Computed values

Q: What does DFT-HSE06 give for tetragonal Ru₃Co₂ (I4/mmm, no. 139) (uniaxially strained by +1.2% along [001])?
A: The average DOS within approximately ±0.2 eV of the Fermi level is 0.604 states/eV per atom, the near-E_F spin polarization is -9.42 % and the highest spin moment of any atom is 2.145 μB.

Q: What does PBEsol+SOC give for Sr2CoGe (R3m) (-2% uniaxial strain along [0001])?
A: The average DOS within approximately ±0.2 eV of the Fermi level is 1.043 states/eV per atom, the strain-induced change in total energy is 1.443 meV per atom and the tension-positive uniaxial stress is -0.766 GPa.

Q: What does r2SCAN+SOC give for inverse perovskite Sc₃InN (uniaxially strained by -2.4% along [110])?
A: The average DOS within approximately ±0.2 eV of the Fermi level is 0.466 states/eV per atom, the strain-induced change in total energy is 7.087 meV per atom and the tension-positive uniaxial stress is -5.485 GPa.

Task: estimate the rSCAN result for monoclinic Ni₃Au₃Sn₂ (Pm, no. 6) ((001) plane strained biaxially by +1.6%, remaining dimensions unchanged).
Answer: average DOS within approximately ±0.2 eV of the Fermi level 0.527 states/eV per atom

Task: estimate the optB88-vdW result for Lu2Co2Al (Immm).
Answer: average DOS within approximately ±0.2 eV of the Fermi level 0.747 states/eV per atom

Q: What does HISS give for the (110) facet of tetragonal RuIr₈ (I4/mmm, no. 139) (film thickness 17.2 Å)?
A: The average DOS within approximately ±0.2 eV of the Fermi level is 0.654 states/eV per atom.

Task: estimate the HSE06+D3(BJ) result for Mo2SeTe3 (Pm) (-1.5% uniaxial strain along [100]).
Answer: average DOS within approximately ±0.2 eV of the Fermi level 0.160 states/eV per atom, strain-induced change in total energy 2.639 meV per atom and tension-positive uniaxial stress -2.385 GPa

Q: What does DFT-r2SCAN give for tetragonal Co₂ZrGe₂ (I4/mmm, no. 139)?
A: The average DOS within approximately ±0.2 eV of the Fermi level is 0.527 states/eV per atom.

Task: estimate the HISS result for tetragonal Zr₅MoSi₄ (P4/m, no. 83).
Answer: average DOS within approximately ±0.2 eV of the Fermi level 0.344 states/eV per atom

Task: estimate the DFT-PBEsol result for monoclinic HfTaW₂C₄ (C2/m, no. 12) (-0.8% (001) biaxial strain).
Answer: average DOS within approximately ±0.2 eV of the Fermi level 0.222 states/eV per atom, strain-induced change in total energy 3.560 meV per atom and average in-plane stress (σ_xx + σ_yy)/2 (tensile > 0) -6.136 GPa

Task: estimate the BEEF-vdW result for trigonal Zr₂S₃Te (P3m1, no. 156).
Answer: average DOS within approximately ±0.2 eV of the Fermi level 0.288 states/eV per atom

Task: estimate the LDA (VWN) result for Ag3B (P6322) (on the lattice of Pd3B).
Answer: average DOS within approximately ±0.2 eV of the Fermi level 0.193 states/eV per atom

Task: estimate the r2SCAN+SOC result for SrAuSb (P-6m2) (+1.6% uniaxial strain along [11-20]).
Answer: average DOS within approximately ±0.2 eV of the Fermi level 0.099 states/eV per atom

Task: estimate the DFT (LDA) result for orthorhombic SnPb₃ (Pmmn, no. 59).
Answer: average DOS within approximately ±0.2 eV of the Fermi level 0.244 states/eV per atom

Q: What does DFT-PBEsol give for VTiSi2C4 (P3m1) (on the lattice of WTiSi2C4)?
A: The average DOS within approximately ±0.2 eV of the Fermi level is 0.317 states/eV per atom.

Q: What does mBEEF give for tetragonal TiCo₈ (I4/mmm, no. 139) (uniaxially strained by -2.4% along [001]) (remark: doubtful)?
A: The average DOS within approximately ±0.2 eV of the Fermi level is 0.641 states/eV per atom, the near-E_F spin polarization is -63.41 % and the highest spin moment of any atom is 1.654 μB.